Computed values

- HgVO$_3$ [#2]: r2SCAN+rVV10 rigidity modulus 22.4 GPa, elastic modulus 58.8 GPa, Poisson's ratio 0.31, density 7.09 g/cm^3, bulk modulus (K) 39.5 GPa, universal anisotropy index A^U 3.3
- Zn2InGa2 [I4/mmm]: r²SCAN rigidity modulus 27.9 GPa, elastic modulus 72.6 GPa, Poisson's ratio 0.30, density 6.92 g/cm^3, bulk modulus (K) 61.0 GPa, universal anisotropy index A^U 0.69
- BaAg$_6$Sn$_2$ [#123]: r²SCAN rigidity modulus 24.4 GPa, elastic modulus 64.9 GPa, Poisson's ratio 0.33, density 8.25 g/cm^3, bulk modulus (K) 63.7 GPa, universal anisotropy index A^U 1.5
- MgNiRhSb [#216]: r²SCAN rigidity modulus 34.1 GPa, elastic modulus 94.9 GPa, Poisson's ratio 0.39, density 8.47 g/cm^3, bulk modulus (K) 144 GPa, universal anisotropy index A^U 6.0
- Y4RuAg [F-43m]: r²SCAN rigidity modulus 18.6 GPa, elastic modulus 50.6 GPa, Poisson's ratio 0.36, density 6.09 g/cm^3, bulk modulus (K) 59.5 GPa, universal anisotropy index A^U 0.04
- Pd$_3$AgAu$_4$ [#139]: r²SCAN rigidity modulus 38.1 GPa, elastic modulus 106 GPa, Poisson's ratio 0.39, density 15.3 g/cm^3, bulk modulus (K) 158 GPa, universal anisotropy index A^U 1.7
- Ag$_2$MgSnSe$_4$ [#111]: r²SCAN rigidity modulus 13 GPa, elastic modulus 37 GPa
- Ti5ZnB3N2 [Cmcm]: GGA-PBEsol rigidity modulus 164 GPa, elastic modulus 393 GPa
- VTe [P4/nmm]: r2SCAN+rVV10 rigidity modulus 17.5 GPa, elastic modulus 42.7 GPa, Poisson's ratio 0.22, density 5.83 g/cm^3, bulk modulus (K) 24.1 GPa, universal anisotropy index A^U 1.0
- Sb2AsS2 [C2/m]: r²SCAN rigidity modulus 17 GPa, elastic modulus 43 GPa
- Zr$_4$BN$_3$ [#63]: r2SCAN+rVV10 rigidity modulus 151 GPa, elastic modulus 374 GPa
- BiNbO4 [C2/c]: r²SCAN rigidity modulus 50.5 GPa, elastic modulus 135 GPa, Poisson's ratio 0.34, density 7.69 g/cm^3, bulk modulus (K) 133 GPa, universal anisotropy index A^U 1.0; vs experiment: BiNbO4 (phase not stated): density 7.297 g/cm³ (from XRD lattice parameters)
- Ba$_2$InNbO$_6$ [#123]: r²SCAN rigidity modulus 87.0 GPa, elastic modulus 219 GPa, Poisson's ratio 0.26, density 6.64 g/cm^3, bulk modulus (K) 148 GPa, universal anisotropy index A^U 0.07
- Sc4PtAl [F-43m]: r²SCAN rigidity modulus 35 GPa, elastic modulus 93 GPa
- CoPt12Cu3 [P4/mmm]: r²SCAN rigidity modulus 83.9 GPa, elastic modulus 226 GPa, Poisson's ratio 0.35, density 18.6 g/cm^3, bulk modulus (K) 245 GPa, universal anisotropy index A^U 0.36
- Y4Pd3Sn [Pmm2]: r²SCAN rigidity modulus 22.1 GPa, elastic modulus 60.7 GPa, Poisson's ratio 0.38, density 6.94 g/cm^3, bulk modulus (K) 79.9 GPa, universal anisotropy index A^U 2.0
- AgPdTe$_4$ [#12]: r2SCAN+rVV10 rigidity modulus 21.7 GPa, elastic modulus 56.9 GPa, Poisson's ratio 0.31, density 7.80 g/cm^3, bulk modulus (K) 48.7 GPa, universal anisotropy index A^U 1.5
- Ti$_2$AuC MAX phase: r²SCAN rigidity modulus 67.2 GPa, elastic modulus 178 GPa, Poisson's ratio 0.33, density 9.14 g/cm^3, bulk modulus (K) 172 GPa, universal anisotropy index A^U 0.34
- Pd$_4$Zn$_3$In$_2$ [#12]: r²SCAN rigidity modulus 31.8 GPa, elastic modulus 88.5 GPa, Poisson's ratio 0.39, density 10.1 g/cm^3, bulk modulus (K) 133 GPa
- ErReB$_4$ [#55]: r²SCAN rigidity modulus 206 GPa, elastic modulus 483 GPa, Poisson's ratio 0.17, density 10.8 g/cm^3, bulk modulus (K) 245 GPa, universal anisotropy index A^U 0.02
- B1 YBi: r2SCAN+rVV10 rigidity modulus 37 GPa, elastic modulus 93 GPa
- AuRhSe$_4$ [#10]: r²SCAN rigidity modulus 35.1 GPa, elastic modulus 85.7 GPa, Poisson's ratio 0.22, density 7.72 g/cm^3, bulk modulus (K) 46.5 GPa, universal anisotropy index A^U 0.98
- C20H24N2O14Rb2 [P-1]: r2SCAN+rVV10 rigidity modulus 6.8 GPa, elastic modulus 18.4 GPa, Poisson's ratio 0.35, density 1.92 g/cm^3, bulk modulus (K) 17.7 GPa, universal anisotropy index A^U 2.4
- TaMnPt$_6$ [#123]: r²SCAN rigidity modulus 102 GPa, elastic modulus 270 GPa, Poisson's ratio 0.32, density 19 g/cm^3, bulk modulus (K) 249 GPa, universal anisotropy index A^U 0.39